DFT results

Ni6Cu3Al [P21/m]; DFT-r2SCAN; worst-axis resistivity scaling figure of merit ρ0 × λ: 13.6 ×10⁻¹⁶ Ω m²; transport spin polarization: 63 %
V2Pd8Cu [C2/m]; DFT-r2SCAN; worst-axis resistivity scaling figure of merit ρ0 × λ: 17.4 ×10⁻¹⁶ Ω m²; transport spin polarization: -23 %
Sc3N2S [P63/mmc]; DFT-r2SCAN; worst-axis resistivity scaling figure of merit ρ0 × λ: 476 ×10⁻¹⁶ Ω m²
Ca3Y3ScS8 [R-3m]; DFT-r2SCAN; worst-axis resistivity scaling figure of merit ρ0 × λ: 30.0 ×10⁻¹⁶ Ω m²
Ta6W5Mo [Immm]; DFT-r2SCAN; worst-axis resistivity scaling figure of merit ρ0 × λ: 7.46 ×10⁻¹⁶ Ω m²
YMgIr [P-62m]; DFT-r2SCAN; worst-axis resistivity scaling figure of merit ρ0 × λ: 24.6 ×10⁻¹⁶ Ω m²
Pd4SnB [Cmc21]; DFT-r2SCAN; worst-axis resistivity scaling figure of merit ρ0 × λ: 20.2 ×10⁻¹⁶ Ω m²
AgZnSb [Aem2]; DFT-r2SCAN; worst-axis resistivity scaling figure of merit ρ0 × λ: 151 ×10⁻¹⁶ Ω m²
Ac2PuN4 [I4/mmm]; DFT-r2SCAN; worst-axis resistivity scaling figure of merit ρ0 × λ: 355 ×10⁻¹⁶ Ω m²; transport spin polarization: 100 %
ScRhAuZn [I-4m2]; DFT-r2SCAN; worst-axis resistivity scaling figure of merit ρ0 × λ: 30.1 ×10⁻¹⁶ Ω m²
MnPd7P2 [I4/mmm]; DFT-r2SCAN; worst-axis resistivity scaling figure of merit ρ0 × λ: 16.0 ×10⁻¹⁶ Ω m²; transport spin polarization: 12 %
CuZn2Al [Pmmn]; DFT-r2SCAN; worst-axis resistivity scaling figure of merit ρ0 × λ: 16.3 ×10⁻¹⁶ Ω m²
LiMgPd4Sn2 [R-3m]; DFT-r2SCAN; worst-axis resistivity scaling figure of merit ρ0 × λ: 10.7 ×10⁻¹⁶ Ω m²
Mg4Pd2Ga3 [C2/m]; DFT-r2SCAN; worst-axis resistivity scaling figure of merit ρ0 × λ: 20.9 ×10⁻¹⁶ Ω m²
Zr4BiSb [I4mm]; DFT-r2SCAN; worst-axis resistivity scaling figure of merit ρ0 × λ: 33.0 ×10⁻¹⁶ Ω m²
CoNi2Ir [Pmm2]; DFT-r2SCAN; worst-axis resistivity scaling figure of merit ρ0 × λ: 9.72 ×10⁻¹⁶ Ω m²; transport spin polarization: 46 %
Sc2AsTe [P63/mmc]; DFT-r2SCAN; worst-axis resistivity scaling figure of merit ρ0 × λ: 143 ×10⁻¹⁶ Ω m²
Y5Ge2Bi2 [Cmce]; r2SCAN+rVV10; worst-axis resistivity scaling figure of merit ρ0 × λ: 59.8 ×10⁻¹⁶ Ω m²
V12Rh3Si [Pmmm]; DFT-r2SCAN; worst-axis resistivity scaling figure of merit ρ0 × λ: 39.7 ×10⁻¹⁶ Ω m²
Sr2Cu4AsP3 [P-4m2]; DFT-r2SCAN; worst-axis resistivity scaling figure of merit ρ0 × λ: 57.3 ×10⁻¹⁶ Ω m²
La8Ir3PdTe4 [R-3m]; r2SCAN+rVV10; worst-axis resistivity scaling figure of merit ρ0 × λ: 20.3 ×10⁻¹⁶ Ω m²
TiNbZn [C2/m]; DFT-r2SCAN; worst-axis resistivity scaling figure of merit ρ0 × λ: 28.3 ×10⁻¹⁶ Ω m²
Hf2CAs [P63/mmc]; DFT-r2SCAN; worst-axis resistivity scaling figure of merit ρ0 × λ: 39.8 ×10⁻¹⁶ Ω m²
CrCo2ZnN [P4/mmm]; DFT-r2SCAN; worst-axis resistivity scaling figure of merit ρ0 × λ: 33.7 ×10⁻¹⁶ Ω m²; transport spin polarization: 16 %
La3Ni2Zn9 [Immm]; DFT-r2SCAN; worst-axis resistivity scaling figure of merit ρ0 × λ: 26.2 ×10⁻¹⁶ Ω m²
TaNbSe4 [C2/m]; r2SCAN+rVV10; worst-axis resistivity scaling figure of merit ρ0 × λ: 36.9 ×10⁻¹⁶ Ω m²
La4TeSeS2 [P2/m]; r2SCAN+rVV10; worst-axis resistivity scaling figure of merit ρ0 × λ: 74.2 ×10⁻¹⁶ Ω m²
La6SiAs2Se3 [C2/m]; r2SCAN+rVV10; worst-axis resistivity scaling figure of merit ρ0 × λ: 27.7 ×10⁻¹⁶ Ω m²
Sc2FeNiC [P4/mmm]; DFT-r2SCAN; worst-axis resistivity scaling figure of merit ρ0 × λ: 21.3 ×10⁻¹⁶ Ω m²
Sr2Pd3Sb [R-3m]; DFT-r2SCAN; worst-axis resistivity scaling figure of merit ρ0 × λ: 24.3 ×10⁻¹⁶ Ω m²
YHfAu4 [P4/mmm]; DFT-r2SCAN; worst-axis resistivity scaling figure of merit ρ0 × λ: 64.9 ×10⁻¹⁶ Ω m²
Hf2WIn [P4/mmm]; DFT-r2SCAN; worst-axis resistivity scaling figure of merit ρ0 × λ: 19.0 ×10⁻¹⁶ Ω m²